Calculated properties

We ran HSE06 on an Al dopant on a Sn site in SrSnO₃ (strontium tin oxide) [Imma, No. 74] (remark: The perfect crystal gains by a distortion that a defect or a carrier set off in another calculation, so it is probably unstable at 0 K, and these numbers are for the undistorted form) and found that its trap level Et − Ev (+/-) is 1.00 eV and its trap depth Ec − Et (+/-) is 2.47 eV.
We ran r²SCAN with HSE06 band edges on Cl on S's site in BiAl2S4 [P4/nnc] (remark: further charges may be stable) and found that its trap level Et − Ev (+/-) is 2.51 eV and its trap depth Ec − Et (+/-) is 0.86 eV.
We ran HSE06 on antisite Zn on the Ca sublattice in Zn₂CaAs₂ [P3̄m1, No. 164] and found that its trap level Et − Ev (0/-) is 0.88 eV and its trap depth Ec − Et (0/-) is 0.40 eV.
When a C dopant on an O site in InO (indium(II) oxide) [I4/mmm, No. 139] is calculated with HSE06, the trap level Et − Ev (4+/3+) is 0.09 eV, the trap depth Ec − Et (4+/3+) is 1.54 eV, the trap level Et − Ev (3+/2+) is 0.09 eV, the trap depth Ec − Et (3+/2+) is 1.54 eV, the trap level Et − Ev (2+/-) is 1.24 eV and the trap depth Ec − Et (2+/-) is 0.39 eV.
We ran r²SCAN with HSE06 band edges on antisite P on the S sublattice in Al₂Ga₃P₃S₃ [Pmm2, No. 25] (2h position, fractional coordinates 0.5, 0.34, 0.73) (remark: further charges may be stable) and found that its trap level Et − Ev (0/-) is 0.96 eV and its trap depth Ec − Et (0/-) is 1.71 eV.
When Y on Ca's site in CaLaGa3S7 [P21] is calculated with r²SCAN with HSE06 band edges, the trap level Et − Ev (+/-) is 2.72 eV and the trap depth Ec − Et (+/-) is 0.61 eV.
When F on O's site in LaRhO3 [Pnma] (site 8d at 0.2 0.55 0.7) is calculated with HSE06 (remark: further charges may be stable), the trap level Et − Ev (+/0) is 1.56 eV and the trap depth Ec − Et (+/0) is 0.57 eV.
When a K dopant on a Ba site in PtZnBa₃O₆ [R3̄c, No. 167] is calculated with r²SCAN with HSE06 band edges (remark: further charges may be stable), the trap level Et − Ev (0/-) is 0.63 eV and the trap depth Ec − Et (0/-) is 3.68 eV.
We ran r²SCAN with HSE06 band edges on a Ba dopant on a K site in KCa₄B₃O₉ [Ama2, No. 40] and found that its trap level Et − Ev (2-/3-) is 6.44 eV and its trap depth Ec − Et (2-/3-) is 0.04 eV.
When the Al vacancy in Al₂CaBa₂P₄ [C2/m, No. 12] is calculated with r²SCAN+rVV10 with HSE06 band edges, the trap level Et − Ev (+/-) is 0.25 eV and the trap depth Ec − Et (+/-) is 0.76 eV.
When the Rb vacancy in Mo₂NdRbO₈ [Pbcn, No. 60] is calculated with r²SCAN with HSE06 band edges (remark: further charges may be stable; 4f levels left out), the trap level Et − Ev (0/-) is 1.28 eV and the trap depth Ec − Et (0/-) is 3.85 eV.
When a N dopant on an O site in SrIn₂O₄ (strontium indium oxide) [Pnma, No. 62] (4c site (0.29, 0.25, 0.83)) is calculated with HSE06 (remark: further charges may be stable), the trap level Et − Ev (3+/0) is 1.06 eV, the trap depth Ec − Et (3+/0) is 2.42 eV, the trap level Et − Ev (0/-) is 1.85 eV and the trap depth Ec − Et (0/-) is 1.64 eV.